Calculated properties

formula; symmetry; functional; unit-cell volume (Z = 1) [Å³]; volume per atom [Å³]
Zn4FeHf5; #123; DFT (PBEsol); 168.0; 16.80